{"formula": "NaLi2BrI2", "sg": "I4/mmm", "case": "at p = 4 GPa", "xc": "r²SCAN", "minimum optical phonon frequency ω_min at the Γ point (imaginary modes negative) [cm⁻¹]": 51.07, "mean clamped-ion dielectric constant": 3.695, "long-wavelength refractive index n_∞ averaged over polarisation directions": 1.922, "birefringence n_∥ − n_⊥ relative to the optic axis": -0.023}
{"formula": "Ru2CoAl3", "sg": "Fmmm", "case": "platinum at the aluminum position (Pt_Al) (next to 2 Co and 6 Ru), 1 out of 12", "xc": "GGA-PBEsol", "D(E) averaged from about 0.4 eV below to about 0.4 eV above E_F [states/eV per atom]": 0.644}